First-principles data

crystal, symmetry, method, result
SrIrIn₆ intermetallic, Pmma, r²SCAN, lattice constant a 8.527 Å; lattice constant b 4.374 Å; lattice constant c 10.66 Å
C₆H₁₆N₆NiS₂, P-1, r2SCAN+rVV10, calculated band gap 1.6 eV
Y₅RuCu₄ intermetallic, P4/mmm, r²SCAN, states at the Fermi level 0.60 per eV per atom
Hf₇P₄ (hafnium phosphide), C2/m, r²SCAN, nearest neighbours (Hf–P) 2.56 Å